r2SCAN+rVV10 run on monoclinic C6H6AgNO3S (No. 14) finished: VB1–VB2 splitting = 0.00 eV
MACE-MPA-0 (machine-learned potential) run on ZnInGeAs3 (Cm) finished: heat of formation = -0.17 eV per atom
r2SCAN run on In3(PO4)2 (I-43d) finished: maximum clamped-film piezoelectric constant e_31,f = 1.49 C/m2, maximum harvesting FOM (e_31,f)²/(ε_0ε_r) = 9.8 GPa
LDA run on monoclinic MoGaOBr4 (No. 5) (remark: doubtful: it includes the strain energy of another functional's geometry) finished: heat of formation = -1.08 eV per atom
HSE06 run on tetragonal Ti8MgPdZn2 (No. 139) finished: calculated energy gap = 0.00 eV
PBEsol+DMFT run on tetragonal Zr2TiPd4Sb4 (No. 121) finished: largest lasting magnetic moment of any d shell in the paramagnetic regime = 0.014 μB, largest instantaneous d-shell magnetic moment = 1.609 μB
r2SCAN run on orthorhombic LuCuO3 (No. 62), calculated at 300 K finished: 50% thermal conductivity accumulation frequency = 63 1/cm, 90% thermal conductivity accumulation frequency = 244 1/cm
r2SCAN run on cubic NbV2W (No. 225) finished: unscreened free-electron (Drude) plasma energy = 7.85 eV, lowest volume plasmon energy E_p = 11.08 eV, solar-weighted absorptance of an optically thick sample = 35 %, luminous transmittance T_lum for a 10 nm thin film = 16 %, mean ε2 over 800–2500 nm (interband only, no Drude term) = 16